First-principles data

Br2Cl in Cmcm / r²SCAN+rVV10 / E above hull: 122 meV per atom / cohesive energy: 1.40 eV atom⁻¹ / density of states at the Fermi energy: 0.36 per eV per atom / γ_bare: 2.52 mJ/(mol K²) / calculated density: 3.54 g/cm3
ZnPd12Cr3 in P4/mmm / DFT (r2SCAN) / E above hull: 7 meV per atom / cohesive energy: 4.02 eV atom⁻¹ / density of states at the Fermi energy: 1.22 per eV per atom / γ_bare: 45.9 mJ/(mol K²) / calculated density: 10.6 g/cm3
NbGeSb in P4/nmm / DFT (r2SCAN) / E above hull: 0.0 meV per atom / cohesive energy: 4.66 eV atom⁻¹ / density of states at the Fermi energy: 0.23 per eV per atom / γ_bare: 1.65 mJ/(mol K²) / calculated density: 8.31 g/cm3 / ΔE_f with SOC: -0.371 eV atom⁻¹
PtHg4Cl2 in I4/mmm / r²SCAN+rVV10 / E above hull: 102 meV per atom / cohesive energy: 2.04 eV atom⁻¹ / density of states at the Fermi energy: 0.13 per eV per atom / γ_bare: 2.17 mJ/(mol K²) / calculated density: 8.94 g/cm3 / ΔE_f with SOC: -0.350 eV atom⁻¹
ZnTa5 in P4/mmm / DFT (r2SCAN) / E above hull: 54 meV per atom / cohesive energy: 6.88 eV atom⁻¹ / density of states at the Fermi energy: 0.88 per eV per atom / γ_bare: 12.42 mJ/(mol K²) / calculated density: 15.52 g/cm3 / ΔE_f with SOC: -0.002 eV atom⁻¹
Hf3Zn2Al3 in Cmcm / DFT (r2SCAN) / E above hull: 53 meV per atom / cohesive energy: 4.49 eV atom⁻¹ / density of states at the Fermi energy: 0.36 per eV per atom / γ_bare: 6.80 mJ/(mol K²) / calculated density: 8.87 g/cm3 / ΔE_f with SOC: -0.394 eV atom⁻¹
AgCu4Sr in Cmmm / DFT (r2SCAN) / E above hull: 33 meV per atom / cohesive energy: 3.44 eV atom⁻¹ / density of states at the Fermi energy: 0.41 per eV per atom / γ_bare: 5.88 mJ/(mol K²) / calculated density: 7.41 g/cm3
CoLaPN in P4/nmm / DFT (r2SCAN) / E above hull: 0.0 meV per atom / cohesive energy: 5.48 eV atom⁻¹ / density of states at the Fermi energy: 0.38 per eV per atom / γ_bare: 3.56 mJ/(mol K²) / calculated density: 6.96 g/cm3
Zn5IrRh4 in P4/mmm / DFT (r2SCAN) / E above hull: 18 meV per atom / cohesive energy: 4.01 eV atom⁻¹ / density of states at the Fermi energy: 0.53 per eV per atom / γ_bare: 12.5 mJ/(mol K²) / calculated density: 11.58 g/cm3 / ΔE_f with SOC: -0.380 eV atom⁻¹
Y2Zn3In in Fmmm / DFT (r2SCAN) / E above hull: 31 meV per atom / cohesive energy: 3.00 eV atom⁻¹ / density of states at the Fermi energy: 0.54 per eV per atom / γ_bare: 7.62 mJ/(mol K²) / calculated density: 6.33 g/cm3
Ni9Ge2Sb in P4/mmm / DFT (r2SCAN) / E above hull: 17 meV per atom / cohesive energy: 4.54 eV atom⁻¹ / density of states at the Fermi energy: 0.32 per eV per atom / γ_bare: 9.1 mJ/(mol K²) / calculated density: 9.54 g/cm3 / ΔE_f with SOC: -0.187 eV atom⁻¹
V4NbTa in F-43m / DFT (r2SCAN) / E above hull: 15 meV per atom / cohesive energy: 5.60 eV atom⁻¹ / density of states at the Fermi energy: 1.85 per eV per atom / γ_bare: 26.16 mJ/(mol K²) / calculated density: 8.82 g/cm3 / ΔE_f with SOC: -0.088 eV atom⁻¹